DFT (r2SCAN) predicts that ZnBe2O3 (space group Cmc21) has a unit cell volume (24 atoms) of 198.2 Å³.
DFT-PBE gives Sc$_3$BN$_4$ (space group P3m1) a unit cell volume of 101.6 Å³ and a number of formula units Z of 1.